Simulation summary

- tetragonal HMgNa₂Sb (P4/mmm): vdW-DF2 conventional cell volume (5 atoms) 102.7 Å³
- tetragonal Ag₆Si₂Sr (P4/mmm): PET-OMAD-S (machine-learned potential) conventional cell volume (Z = 1) 164.4 Å³
- cubic AuW₃ (Pm3̄n): DFT-r2SCAN conventional cell volume 128.2 Å³, number of formula units Z 2
- tetragonal BeOs₂Ti₆ (I4/mmm): r2SCAN+rVV10 conventional cell volume 269.5 Å³, number of atoms in the cell 18
- rhombohedral MgO₁₂Si₂Sn₂Zn₃ (R3): DFT-PBEsol conventional cell volume (hexagonal axes, 60 atoms) 610.8 Å³
- IrAlCl6 (C2/m): optB88-vdW conventional cell volume (Z = 4) 713.0 Å³
- monoclinic AuS₆Ta₂ (C2/m): rev-vdW-DF2 conventional cell volume (18 atoms) 356.0 Å³
- cubic CN₃Ta₄ (Pm3̄m): DFT-r2SCAN conventional cell volume 85.92 Å³, number of formula units Z 1
- orthorhombic CsI₄Tl₃ (Cmmm): r2SCAN+rVV10 conventional cell volume 727.4 Å³, number of atoms in the cell 16
- SrScInSnO6 (R3): DFT-r2SCAN conventional cell volume (hexagonal axes) 397.5 Å³, number of atoms in the cell 30
- tetragonal S₈Sb₄V (I4̄m2): DFT-r2SCAN conventional cell volume 690.6 Å³, number of atoms in the cell 26
- orthorhombic CsHN₂Si (Pca2₁): r2SCAN+rVV10 conventional cell volume 288.2 Å³, number of atoms in the cell 20